barium strontium molybdenum oxide BaSrMo2O6 in I4/mmm by hybrid DFT (HSE06) → largest absolute integrated magnetization in any Mo atomic sphere 0.94 Bohr magnetons
cupric iodate in P21 by hybrid DFT (HSE06) → largest absolute integrated magnetization in any Cu atomic sphere 0.78 Bohr magnetons
cesium rubidium molybdenum fluoride Cs2RbMo3F12 in R-3m by hybrid DFT (HSE06) → largest absolute integrated magnetization in any Mo atomic sphere 1.69 Bohr magnetons
Ba2YSnO6 in Fm-3m by hybrid DFT (HSE06) → largest absolute integrated magnetization in any O atomic sphere 0.18 Bohr magnetons